Simulation summary

We ran GGA-PBEsol on Ga5ScN6 [Pmm2] and found that its unit cell volume is 142.0 Å³, its number of formula units Z is 1 and its volume per atom is 11.83 Å³. When orthorhombic ThIr [Cmcm] is calculated with r²SCAN, the unit cell volume is 187.6 Å³ and the number of formula units Z is 4. We ran SevenNet-0 (machine-learned potential) on MgAgF4 [P21/c] and found that its unit cell volume is 158.4 Å³ and its number of atoms in the cell is 12. We ran r²SCAN on orthorhombic BiNbO4 [Cmc2_1] and found that its volume of the unit cell is 345.1 Å³ and its number of formula units Z is 4. When Ta [P-421m] is calculated with r²SCAN, the volume of the conventional unit cell (30 atoms) is 552.9 Å³. When rhombohedral TiIn2AlO6 [R3] is calculated with GGA-PBEsol, the volume of the unit cell (hexagonal axes, Z = 3) is 324.7 Å³. When triclinic C8H18Br4Si2 [P-1] is calculated with r2SCAN+rVV10, the volume of the unit cell (Z = 1) is 386.6 Å³. When tetragonal ordered Mg0.5Cd0.5Te [P4/mmm] is calculated with r²SCAN, the volume of the conventional unit cell is 109.4 Å³, the number of atoms in the cell is 4 and the volume per atom is 27.36 Å³. We ran GGA-PBEsol on monoclinic KNa3GeNb2TeO12 [C2/m] and found that its cell volume V is 538.4 Å³ and its number of formula units Z is 2. We ran GGA-PBE on SrHfO3 [P4/mbm] and found that its unit cell volume (10 atoms) is 140.9 Å³. We ran GGA-PBE on tetragonal CeTiGeH [P4/nmm] and found that its unit-cell volume (8 atoms) is 135.1 Å³ and its volume per atom is 16.89 Å³. We ran r²SCAN on ZnSnSe [P3m1] and found that its unit-cell volume (Z = 1) is 67.41 Å³ and its volume per atom is 22.47 Å³. We ran r2SCAN+U on hexagonal CaNiO3 [P6_322] and found that its cell volume V (Z = 2) is 121.9 Å³. When triclinic CrBrClF [P-1] is calculated with r2SCAN+rVV10, the unit cell volume (8 atoms) is 168.1 Å³. We ran WC on tetragonal ordered Ge0.625Si0.375 [P-4m2] and found that its unit cell volume (8 atoms) is 177.6 Å³ and its volume per atom is 22.19 Å³. When rhombohedral ordered ZnHf0.5Ti0.5O3 [R3] is calculated with PBE0+SOC, the cell volume (hexagonal axes, 30 atoms) is 325.4 Å³. We ran GGA-PBE on Mg8Cr2Ir15 [C2/m] and found that its cell volume (Z = 2) is 824.0 Å³ and its volume per atom is 16.48 Å³. We ran r²SCAN on hexagonal Y3RuPb3Ge2 [P-62m] and found that its volume of the unit cell is 214.1 Å³, its number of atoms in the cell is 9 and its volume per atom is 23.79 Å³. We ran HSE06+D3 on GaPSe3 [R-3] and found that its unit cell volume (hexagonal axes, 30 atoms) is 747.3 Å³. When orthorhombic PrFeTl [Pnma] is calculated with GGA-PBE, the unit-cell volume is 286.3 Å³, the number of atoms in the cell is 12 and the volume per atom is 23.86 Å³. When orthorhombic InGaAsSb [Pmmm] is calculated with GGA-PBEsol, the unit-cell volume is 89.89 Å³ and the number of formula units Z is 1. When cubic SiTi [Fm-3m] is calculated with GGA-PBE, the volume of the conventional unit cell (Z = 4) is 132.0 Å³. We ran HISS on quaternary Heusler CrFeCoGe [F-43m] (remark: doubtful) and found that its volume of the conventional unit cell (Z = 4) is 216.0 Å³. We ran r²SCAN on La2ZnPtO6 [P21/c] and found that its conventional cell volume (Z = 2) is 252.6 Å³.